Computed values

We ran r2SCAN on Zn4B6O12S [I-43m, No. 217] (at 600 K) and found that its isotopically pure lattice thermal conductivity is 12 W/(m K), its isochoric heat capacity is 3.58 MJ/(m³ K), its heat capacity weighted anharmonic linewidth percent of frequency is 2.2 and its cubic forces at classical thermal displacements percent of harmonic is 17.